DFT (r2SCAN) gives the (11-22) surface of Ba3CrS5 (P63/mcm) (ending in BaS2 over 2 Ba) a perpendicular relaxation of the outermost barium atoms away from the slab's central plane of 0.05 Å and a perpendicular relaxation of the outermost sulfur atoms away from the slab's central plane of -0.34 Å.
r2SCAN+rVV10 gives the (311) surface of Ta3Ni7 (C2/m) (no spin) a workfunction of 4.94 eV.
r2SCAN+rVV10 gives orthorhombic Au2GeTe3 (Cmc21) an Au 5d orbital occupancy per atom of 9.7, an Au 5d-band center vs. E_F (occupied states) of -4.37 eV, a Ge 4s orbital occupancy per atom of 1.5, a Ge 4s-band center vs. E_F (occupied states) of -9.85 eV, a Ge 4p orbital occupancy per atom of 2.4 and a Te 5s orbital occupancy per atom of 1.8.
DFT (LDA) predicts that triclinic SnGe3RuP4 (P1) (remark: doubtful: it includes the strain energy of another functional's geometry) has a mixing energy relative to Ge4RuP4 and Sn4RuP4 in the P1 structure of 30.37 meV atom⁻¹.
DFT (r2SCAN) predicts that orthorhombic IrTiBa4O8 (Cmmm) has a Curie–Weiss temperature of -4.3 K.
DFT (r2SCAN) gives monoclinic WTe3O12 (P2) a C46 of -9.9 GPa.
DFT-PBEsol predicts that rhombohedral NiPtSr2O6 (R-3) (remark: without LO-TO splitting) has a highest phonon wavenumber at q = 0 (without LO–TO splitting) of 599 1/cm.
DFT (r2SCAN) predicts that monoclinic Al2Ga8Ag3 (C2/m) has an interband imaginary permittivity ε″ at 3 eV of 13 and an interband imaginary permittivity ε″ at 5 eV of 2.8.
PBEsol+DMFT at 600 K with a fixed double counting gives rhombohedral Ti4C3N (R-3m) a DMFT magnetic-ion character of the band-edge states (lesser of the two edge values, 0 if there is no gap or a broad band defines it) of 0.00 %.
r2SCAN+rVV10 shifted to the HSE06 gap predicts that monoclinic C6H6N4S2 (P21/c) has an optical absorption edge at 1 μm⁻¹ (direct transitions only) of 3.62 eV, a calculated absorption threshold measured from the band-gap energy of 0.00 eV, an optical absorption edge at 10 μm⁻¹ (direct transitions only) of 3.64 eV, a direct-transition absorption coefficient α(589 nm) of 0.00 per μm and an ideal PCE at 0.5 μm absorber thickness (direct transitions only) of 0.8 %.
r2SCAN+rVV10 predicts that monoclinic C11H15ClN2O2 (P21/m) has an electron effective mass of 7.10 m₀.
r2SCAN shifted to the HSE06 gap predicts that LiSr2TaN3F (Pbca) has a refractive index along the a axis at 589 nm of 2.19, a n (E ∥ b, λ = 589 nm) of 2.23 and a n_c(589 nm) of 2.22.
HSE06 + SOC gives monoclinic V2PdO6 (C2/c) an intrinsic carrier concentration n_i at T = 900 K of 1.7e+15 per cm³.
r2SCAN with HSE06 band edges predicts that the point defect Vac_Al in cubic ordered Ga0.875Al0.125P (F-43m) (remark: further charges may be stable) has a transition level (+/2−) above E_v of 1.08 eV, a transition level (+/2−) below E_c of 1.19 eV, a triple acceptor level (2−/3−) above E_v of 1.32 eV and a triple acceptor level (2−/3−) below E_c of 0.95 eV.
HSE06 + SOC gives mobile electrons in orthorhombic InAsS3 (Cmc21) a thermopower at 300 K for a doping level of 1e+18 cm⁻³ of -442 uV/K, a thermopower at 300 K for a doping level of 1e+19 cm⁻³ of -250 uV/K, a thermopower at 300 K for a doping level of 1e+20 cm⁻³ of -95 uV/K and a thermopower at 300 K for a doping level of 1e+21 cm⁻³ of -33 uV/K.
r2SCAN + SOC gives cubic ordered In0.75Al0.25P (P-43m) a thermoelectric power of the undoped crystal at 900 K of -440 uV/K.
DFT (r2SCAN) gives monoclinic La5As2O10Cl (C2/m) a r2SCAN band gap without spin-orbit coupling of 3.63 eV.
DFT (r2SCAN) gives tetragonal Al5AgLa (P4/mmm) (remark: metallic, and in good metals electrons carry most of the heat) a Pugh's ductility index (B/G) of 1.61, a speed of sound (longitudinal) of 5.40 km s⁻¹, a speed of sound (transverse waves) of 3.15 km s⁻¹, an average sound velocity of 3.49 km s⁻¹, a Debye temperature T_D of 380 K and a minimum lattice contribution to the thermal conductivity of 0.87 W/mK.
DFT-PBEsol gives tetragonal Ti2Fe2Rh2SiAl (P-4m2) (constrained to the Ti2Fe2Rh2GaAl lattice) an electronic DOS in a window of about ±0.2 eV centered on the Fermi energy of 0.555 states/eV per atom, a spin polarization P close to the Fermi level of 66.19 %, an arithmetic mean of the Voigt and Reuss shear moduli of 69.39 GPa, an E_VRH of 187.4 GPa, a stiffness matrix element C11 of 325.9 GPa and a stiffness matrix element C12 of 113.0 GPa.
HISS gives tetragonal SnNi3Pt4 (I4/mmm) (FM) an electronic DOS in a window of about ±0.4 eV centered on the Fermi energy of 0.297 states/eV per atom, a spin polarization P close to the Fermi level of -38.63 % and a highest spin magnetic moment among all atomic sites of 1.338 μB.
DFT (r2SCAN) gives Ba3InAl2O8 (C2/m) a valence-band effective DOS at 300 K of 2.7e+20 per cm³, an energy separation to the next valence band of the same spin of 0.00 eV and an energy distance to the opposite-spin VBM of 0.03 eV.
r2SCAN+rVV10 predicts that trigonal Sn2CuSb3 (P-3m1) has a heat of formation of 0.08 eV atom⁻¹.
hybrid DFT (HSE06) gives rhombohedral GaAgNiSr (R3m) a lowest q = 0 optical phonon frequency ν_opt (minus sign if imaginary) of 75.29 1/cm.
DFT (r2SCAN) predicts that tetragonal Bi2CaO6 (P42/mnm) has a bulk modulus under hydrostatic loading of 129 GPa.
DFT-PBEsol gives rhombohedral ZrSrO3 (R3c) a lowest q = 0 optical phonon frequency ν_opt (minus sign if imaginary) of -44.39 1/cm.
MACE-MPA-0 (machine-learned potential) predicts that ZrPd2Cu (I4/mmm) has a lowest q = 0 optical phonon frequency ν_opt (minus sign if imaginary) of 125.0 1/cm.
DFT-PBEsol predicts that tetragonal GaRhIrSc3 (I4/mmm) has an electronic DOS in a window of about ±0.4 eV centered on the Fermi energy of 0.463 states/eV per atom.
DFT (r2SCAN) predicts that hexagonal CoScGe (P-62m) has a D(E_F) of 0.26 per eV per atom.
r2SCAN+rVV10 shifted to the HSE06 gap gives KPbTbBr6 (P-31c) an index of refraction at 589 nm for light polarized perpendicular to the c-axis of 1.96 and a n_c(589 nm) of 1.90.
DFT (r2SCAN) gives tetragonal CuAg2GeSe4 (I-4) an electronic DOS in a window of about ±0.2 eV centered on the Fermi energy of 0.684 states/eV per atom.
DFT-PBEsol predicts that cubic CuMoV2 (Fm-3m) has a lowest q = 0 optical phonon frequency ν_opt (minus sign if imaginary) of 179.6 1/cm.
DFT (r2SCAN) predicts that MgRhPt6 (P4/mmm) has a CIE 1976 lightness of 88, an a* (CIELAB colour) of -1, a CIELAB b* of 4 and a C* value in CIELAB color space of 4.